{"formula": "C15 NbCo2", "sg": "Fd-3m", "measured": "Sommerfeld coefficient 18.9 mJ/(mol K²) (MgCu2 type)", "xc": "PBEsol+DMFT", "Sommerfeld coefficient [mJ/(mol K²)]": 13.818}
{"formula": "NiCoMnS3", "sg": "P21/m", "xc": "r2SCAN+rVV10", "E_above_hull [meV/atom]": 172, "cohesive energy Ec [eV per atom]": 4.30, "electronic DOS g(EF) [per eV per atom]": 0.28, "unrenormalised electronic heat capacity coefficient [mJ/(mol K²)]": 3.96, "density [g/cc]": 4.43}
{"formula": "NbGe3", "sg": "P-1, #2", "xc": "PET-MAD, harmonic, on a structure that the potential relaxed and DFT didn't", "ω_upper/ω_lower of the lowest phonon gap (MLIP, 1 if none)": 1, "zero-point energy from a machine-learned potential [meV/atom]": 32.4, "MLIP vibrational entropy S_vib at 298 K [J/(mol K)]": 127.6}
{"formula": "alpha-NaFeO2-type KBiSe2", "xc": "r2SCAN+rVV10", "heat capacity at 50 K and constant volume [J/(mol K)]": 50.0, "heat capacity at 100 K and constant volume [J/(mol K)]": 81.2, "heat capacity at 200 K and constant volume [J/(mol K)]": 94.4, "heat capacity at 298 K and constant volume [J/(mol K)]": 97.2, "heat capacity at 600 K and constant volume [J/(mol K)]": 99.2, "heat capacity at 1000 K and constant volume [J/(mol K)]": 99.6}
{"formula": "Cu2(PO4)(OH)", "sg": "P21/c, #14", "xc": "r²SCAN", "heat capacity at 50 K and constant volume [J/(mol K)]": 25.2, "heat capacity at 100 K and constant volume [J/(mol K)]": 61.2, "heat capacity at 200 K and constant volume [J/(mol K)]": 112.5, "heat capacity at 298 K and constant volume [J/(mol K)]": 144.9, "heat capacity at 600 K and constant volume [J/(mol K)]": 189.9, "heat capacity at 1000 K and constant volume [J/(mol K)]": 207.0}
{"formula": "PN2H", "sg": "P212121, #19", "xc": "r²SCAN", "phonon contribution to the entropy (T = 50 K) [J/(mol K)]": 1.2, "phonon contribution to the entropy (T = 100 K) [J/(mol K)]": 5.6, "phonon contribution to the entropy (T = 200 K) [J/(mol K)]": 20.0, "phonon contribution to the entropy (T = 298 K) [J/(mol K)]": 35.6, "phonon contribution to the entropy (T = 600 K) [J/(mol K)]": 77.2, "phonon contribution to the entropy (T = 1000 K) [J/(mol K)]": 117.6}
{"formula": "BaSrSiS4", "sg": "P21/m, #11", "xc": "r2SCAN+rVV10", "phonon contribution to the entropy (T = 50 K) [J/(mol K)]": 30.1, "phonon contribution to the entropy (T = 100 K) [J/(mol K)]": 82.6, "phonon contribution to the entropy (T = 200 K) [J/(mol K)]": 165.2, "phonon contribution to the entropy (T = 298 K) [J/(mol K)]": 224.7, "phonon contribution to the entropy (T = 600 K) [J/(mol K)]": 338.8, "phonon contribution to the entropy (T = 1000 K) [J/(mol K)]": 426.3}
{"formula": "Sr2RhPd3Ge4", "sg": "P-4m2", "xc": "r²SCAN", "E_above_hull [meV/atom]": 42, "cohesive energy Ec [eV per atom]": 4.40, "electronic DOS g(EF) [per eV per atom]": 0.55, "unrenormalised electronic heat capacity coefficient [mJ/(mol K²)]": 12.9, "density [g/cc]": 7.57}
{"formula": "Y2ZrGaN", "sg": "P4/mmm, #123", "xc": "r²SCAN", "E_above_hull [meV/atom]": 109, "cohesive energy Ec [eV per atom]": 5.35, "electronic DOS g(EF) [per eV per atom]": 0.38, "unrenormalised electronic heat capacity coefficient [mJ/(mol K²)]": 4.55, "density [g/cc]": 5.87}
{"formula": "B2 RuAl", "sg": "Pm-3m", "xc": "r²SCAN", "average linear CTE at 300 K [×10⁻⁶ K⁻¹]": 7.682, "thermodynamic Grüneisen parameter γth at 300 K": 1.814, "Cp at 300 K [J/(mol K)]": 45.80, "entropy at 298.15 K [J/(mol K)]": 50.20}
{"formula": "Mg4ZnGa3", "sg": "P4/mmm, #123", "xc": "r²SCAN", "E_above_hull [meV/atom]": 63, "cohesive energy Ec [eV per atom]": 2.21, "electronic DOS g(EF) [per eV per atom]": 0.32, "unrenormalised electronic heat capacity coefficient [mJ/(mol K²)]": 6.08, "density [g/cc]": 4.23}
{"formula": "NiMoH6", "sg": "R-3m", "xc": "PBEsol+DMFT", "Sommerfeld coefficient [mJ/(mol K²)]": 8.592}
{"formula": "LaRhPdSn2", "sg": "P4/nmm, #129", "xc": "r²SCAN", "E_above_hull [meV/atom]": 9, "cohesive energy Ec [eV per atom]": 4.84, "electronic DOS g(EF) [per eV per atom]": 0.49, "unrenormalised electronic heat capacity coefficient [mJ/(mol K²)]": 5.75, "density [g/cc]": 8.75, "formation enthalpy with spin-orbit coupling [eV per atom]": -0.835}
{"formula": "Tl5BrCl5", "sg": "C2/m, #12", "xc": "r2SCAN+rVV10", "E_above_hull [meV/atom]": 106, "cohesive energy Ec [eV per atom]": 2.83, "electronic DOS g(EF) [per eV per atom]": 0.31, "unrenormalised electronic heat capacity coefficient [mJ/(mol K²)]": 8.1, "density [g/cc]": 5.97, "formation enthalpy with spin-orbit coupling [eV per atom]": -0.955}
{"formula": "Ta4InC3", "sg": "P63/mmc, #194", "xc": "r²SCAN", "E_above_hull [meV/atom]": 12, "cohesive energy Ec [eV per atom]": 7.75, "electronic DOS g(EF) [per eV per atom]": 0.33, "unrenormalised electronic heat capacity coefficient [mJ/(mol K²)]": 6.24, "density [g/cc]": 13.63, "formation enthalpy with spin-orbit coupling [eV per atom]": -0.612}
{"formula": "CaMgAg", "sg": "P-62m", "xc": "r²SCAN", "E_above_hull [meV/atom]": 9, "cohesive energy Ec [eV per atom]": 2.48, "electronic DOS g(EF) [per eV per atom]": 0.52, "unrenormalised electronic heat capacity coefficient [mJ/(mol K²)]": 3.69, "density [g/cc]": 3.83}